| crystal | space group | method | remark | result |
|---|---|---|---|---|
| khatyrkite (Al₂Cu) | - | EAM (force field) | - | cell volume 176.6 Å³; number of atoms in the cell 12 |
| NbW₇ | P4/mmm, #123 | hybrid DFT (HSE06) | - | cell volume 128.1 Å³; number of atoms in the cell 8; volume per atom 16.02 Å³ |
| Li₅BaAu | P4/mmm, #123 | r2SCAN+rVV10 | - | cell volume (Z = 1) 164.2 Å³ |
| B2 CoAl | Pm-3m | SevenNet-l3i5 (machine-learned potential) | - | cell volume 23.26 Å³; number of atoms in the cell 2 |
| CaGe2O5 | P-1 | rigid-ion Morse (force field) | doubtful | cell volume (16 atoms) 189.1 Å³; volume per atom 11.82 Å³ |
| Sn₈(SCN)₇(SeCN)F₈ | Cm, #8 | HSE06+D3 | - | cell volume 1554 Å³; number of formula units Z 2 |
| MgZn₄S₃Te₂ | Cm, #8 | SevenNet-0 (machine-learned potential) | - | cell volume 485.7 Å³; number of formula units Z 2; volume per atom 24.28 Å³ |
| GeBiSbS4 | I-4m2 | RPBE | - | cell volume (14 atoms) 359.6 Å³ |
| β-lead monoxide | - | DFT (LDA) | - | cell volume (8 atoms) 145.5 Å³ |
| HgZnSTe | R3m | MACE-MPA-0 (machine-learned potential) | - | cell volume (hexagonal axes) 339.4 Å³; number of atoms in the cell 12 |
| Sr2Cd(BO3)2 | C2/m | DFT (r2SCAN) | - | cell volume 271.9 Å³; number of formula units Z 2 |
| Si₅Ge₇ | P3, #143 | PET-OMAD-S (machine-learned potential) | - | cell volume 257.5 Å³; number of atoms in the cell 12 |
| Y₃ZrRh₄ | P4/mmm, #123 | PET-OMAD-S (machine-learned potential) | - | cell volume (Z = 1) 150.5 Å³; volume per atom 18.81 Å³ |
| In2Ga3AlP6 | P3m1 | DFT-PBEsol | - | cell volume 262.4 Å³; number of formula units Z 1 |
| ordered CGe₀.₅Si₂.₅ | Cm, #8 | GFN1-xTB (tight binding) | - | cell volume 258.2 Å³; number of atoms in the cell 16 |
| Hg₂UO₄ | R-3m, #166 | r2SCAN+rVV10 | - | cell volume (hexagonal axes, 21 atoms) 335.6 Å³ |
| Ba₂ZrRuO₆ | Fm-3m, #225 | MACE-MPA-0 (machine-learned potential) | - | cell volume 571.9 Å³; number of formula units Z 4 |
| YMn₄Fe₄Ga₄ | I4/mmm, #139 | DFT-PBE | - | cell volume (26 atoms) 364.3 Å³; volume per atom 14.01 Å³ |
| orthorhombic Ca₃AsN | - | DFT (r2SCAN) | - | cell volume 426.6 Å³; number of formula units Z 4; volume per atom 21.33 Å³ |
| EuCo₂P₂ | I4/mmm, #139 | DFT-PBEsol | - | cell volume 139.8 Å³; number of formula units Z 2 |
| Ni8Ir2Zn | C2/m | DFT (r2SCAN) | - | cell volume 253.0 Å³; number of formula units Z 2 |
| Mg₂Zn₃SSe₄ | R3m, #160 | hybrid DFT (HSE06) | - | cell volume (hexagonal axes) 711.4 Å³; number of formula units Z 3 |
| Na2AgSb | Cmcm | DFT (r2SCAN) | - | cell volume (Z = 4) 417.6 Å³; volume per atom 26.10 Å³ |
| BaLaPd₂P₂ | P-3m1, #164 | MS0 | - | cell volume (Z = 1) 135.8 Å³ |